Computed values

At the r2SCAN+rVV10 level, C11H10Cl2CuIN2S2 (P-1) shows a gap slope with pressure of -43.2 meV/GPa, a calculated gap slope with log volume of 0.48 eV, a calculated least direct gap slope with log volume of 0.44 eV and a hydrostatic bulk modulus of 11.2 GPa.